Computed values

B₂CoU (Pnma) by r²SCAN => largest atomic moment 1.64 μB, magnetisation 0.63 T, size of the spin polarisation at Fermi level 57 %, lead of parallel spins over the best other order 30 meV per magnetic atom
Li₃O₈Tc₂ (R3̄m) by PBE => largest atomic moment 0.21 μB, magnetisation 0.07 T, size of the spin polarisation at Fermi level 98 %, lead of parallel spins over the best other order 3 meV per magnetic atom
FOV (P4₂/m) by PBE => largest atomic moment 1.52 μB, magnetisation 0.70 T, size of the spin polarisation at Fermi level 100 %, lead of parallel spins over the best other order 2 meV per magnetic atom
AgI₁₆Pb₇ (C2/m) by rev-vdW-DF2 (remark: the magnetic order is undecided) => largest atomic moment 0.18 μB, magnetisation 0.01 T, lead of parallel spins over the best other order -2 meV per magnetic atom